Computed values

Compound  Symmetry  System  Theory  Remark  Result
AgLa3GeSe7  P6_3  -  r²SCAN+rVV10  -  number of electrons in occupied 4d states per Ag atom 9.8; occupied Ag 4d band centre relative to the VBM -3.82 eV; number of electrons in occupied 5d states per La atom 1.8; number of electrons in occupied 4f states per La atom 0.2; occupied La 4f band centre relative to the VBM -1.27 eV; number of electrons in occupied 4s states per Ge atom 1.3
Ti2CBi  P63/mmc  -  r2SCAN meta-GGA  -  B0 124 GPa
CdZnBa4  P2/m  -  optB88-vdW  -  DOS near EF (about ±0.4 eV) 1.050 states/eV per atom
PtCo2Ti  P4/mmm  -  GGA-PBEsol  -  DOS near EF (about ±0.4 eV) 0.944 states/eV per atom; maximum site-projected spin moment 1.004 Bohr magnetons
Ga2InMg3Gd3  P-62m  -  r2SCAN meta-GGA  -  magnitude of the Mg quadrupole coupling constant 1.18 MHz; frequency of the uppermost Mg NQR line 0.318 MHz; principal component of the electric field gradient at the indium site -3.50 ×10²¹ V/m²; indium electric field gradient (EFG) asymmetry parameter 0.20; magnitude of the In quadrupole coupling constant 65.3 MHz; frequency of the uppermost In NQR line 10.8 MHz
Ir2PdAl3  P4/mmm  -  HSE06 hybrid DFT  -  calculated Eg 0.00 eV
CrMo5N6  C2/m  -  PBEsol+DMFT  -  largest lasting magnetic moment of any d shell in the paramagnetic regime 2.806 Bohr magnetons; maximum short-time (τ = 0) d-shell moment 3.030 Bohr magnetons
ZnPt9Hf2  P4/mmm  -  r2SCAN meta-GGA  -  ρλ along the worst axis 21.4 ×10⁻¹⁶ Ω m²
HfMgF6(100) slab  Fm-3m  terminated by a half-occupied layer of F, with MgHfF4 beneath, from the bulk band edges  r2SCAN meta-GGA  -  surface ionisation energy 10.79 eV
PdZr6Sb2  P-62m  -  r2SCAN meta-GGA  -  ωp 3.20 eV; square root of the mean-square Fermi velocity 3.55 ×10⁵ m/s; product of electrical resistivity ρ and carrier mean free path λ 17.7 ×10⁻¹⁶ Ω m²; minimum plasma frequency 1.76 eV; ωp,max 4.94 eV; ρ × λ (best axis) 7.54 ×10⁻¹⁶ Ω m²
La5Si3 on Si(111), with segregated Mg  -  -  r²SCAN with HSE06 band edges  this method failed its lab check  n-SBH 0.41 eV; p-SBH 0.71 eV
CeB4O8H2Cl  Cc  -  r²SCAN+U  -  rms displacement of Ce along the a axis at 298 K 0.076 Å; root-mean-square displacement of cerium atoms along b at 298 K 0.069 Å; √⟨u_c²⟩ of Ce at 298 K 0.075 Å; rms displacement of H along the a axis at 298 K 0.205 Å; root-mean-square displacement of hydrogen atoms along b at 298 K 0.170 Å; √⟨u_c²⟩ of H at 298 K 0.160 Å
Ga3Pt4MgSr2  P-4m2  -  r2SCAN meta-GGA  -  elastic modulus c11 122 GPa; elastic modulus c12 68.0 GPa; elastic modulus c13 94.5 GPa; elastic modulus c33 137 GPa; elastic modulus c44 43.6 GPa; elastic modulus c66 18.9 GPa
HgCaLi  Cmcm  -  r2SCAN meta-GGA  -  reflectivity (450 nm) 75 %; reflectivity (550 nm) 75 %; reflectivity (633 nm) 75 %; reflectivity (650 nm) 74 %
LaBaNaBr6  P3  (0001) in-plane biaxial strain of +1%  HSE06+BSE  doubtful  binding energy of the first direct exciton 0.980 eV; excitation energy of the lowest-lying bright excitonic state 4.332 eV; n(589 nm) with excitonic effects 2.047
Bi2Ag2K3Rb  Pm  -  r²SCAN+rVV10 shifted to the HSE06 gap  -  principal index of refraction at λ = 589 nm with vibration direction 37° from c 3.40; refractive index for 589 nm light polarised parallel to the b-axis 4.47; refractive index for 589 nm light polarised at an angle of 51° to the a-axis 4.94
InAu6Cu  Amm2  -  r2SCAN meta-GGA  -  number of electrons in occupied 3d states per Cu atom 9.8; centre of gravity of the occupied Cu 3d states with respect to the Fermi energy -2.47 eV; number of electrons in occupied 5d states per Au atom 9.7; centre of gravity of the occupied Au 5d states with respect to the Fermi energy -4.62 eV; number of electrons in occupied 5s states per In atom 1.3; centre of gravity of the occupied In 5s states with respect to the Fermi energy -6.42 eV
I4/mmm Ca2ZnN2(001) on R-3 MgTiO3(0001), fit 2  -  -  r²SCAN+rVV10  -  work of interfacial separation 1.38 J/m^2; minimum distance across the interface d_min 1.98 Å; interfacial dipole 0.114 eV
AlBNAs  R3m  -  GGA-PBEsol  -  B0 153 GPa
Cu2Ba2O3  C2/m  -  r2SCAN meta-GGA  -  electron density-of-states effective mass 1.1 m₀; effective density of states at the conduction band edge at 300 K 2.8e+19 cm^-3; energy distance from the lowest conduction band to the next 0.52 eV; hole effective mass 6.4 m₀; hole DOS effective mass 21 m₀; valence band effective density of states Nv at 300 K 2.4e+21 cm^-3
Rb2As3  Fmmm  neutral Rb vacancy defect (VRb) (8-fold site), 30-atom supercell  r²SCAN+D4  -  calculated maximum gap around the Fermi energy 0.749 eV; calculated E_LUMO − E_HOMO 0.000 eV
AgCu  P4/mmm  -  N12  -  B0 115 GPa
NbHf2C3  P-3m1  -  r2SCAN meta-GGA  -  L* (CIELAB colour) 67; CIELAB a* -4; yellowness (b*) -4; chroma (C*ab) 5
NiMnN2(110) slab  I-42d  6.0-Å-thick slab  HSE06 hybrid DFT  -  workfunction 5.24 eV
Ti3Ni4Zn  R-3m  -  r2SCAN meta-GGA  -  principal component of the electric field gradient at the zinc site 1.54 ×10²¹ V/m²; zinc electric field gradient (EFG) asymmetry parameter 0.00; magnitude of the Zn quadrupole coupling constant 4.54 MHz; frequency of the uppermost Zn NQR line 1.36 MHz
FeMnNbTa  F-43m  -  r2SCAN meta-GGA  -  average Ta Bader charge 0.69 e; average Nb Bader charge 0.82 e; average Mn Bader charge -0.75 e; average Fe Bader charge -0.76 e
Ge5S2Te3  Cm  -  DFT-LDA  -  calculated Eg 0.40 eV
Ga2Mg2SrN4  Cm  n-type conduction  r²SCAN with spin–orbit coupling  -  max. power factor/τ (T = 300 K) 1.9 ×10¹⁰ W/(m K² s); max. power factor/τ (T = 600 K) 5.2 ×10¹⁰ W/(m K² s); max. power factor/τ (T = 900 K) 9.3 ×10¹⁰ W/(m K² s)
Pt3Ir2Ni4  C2/m  -  r2SCAN meta-GGA  -  closest Ni–Pt contact distance 2.54 Å; closest Ni–Ir contact distance 2.59 Å
Sn2CrTiO8  Immm  -  GGA-PBEsol  -  VRH Poisson's ratio 0.302; longitudinal wave velocity of the polycrystalline aggregate 7.694 km/s; transverse elastic wave velocity in the polycrystal 4.097 km/s; ΘD (elastic) 612.5 K
RhNb(001) slab  P2/m  11.3-Å-thick slab  GGA-PBEsol  -  DOS near EF (about ±0.2 eV) 0.816 states/eV per atom
In2Na2S3Te  C2  -  GGA-PBEsol  -  volumetric mass density 3.659 g/cm^3; average nearest-neighbor distance 2.573 Å; a 11.96 Å; b 6.567 Å; length of lattice vector c 6.780 Å; lattice angle β of the conventional cell 121.6 deg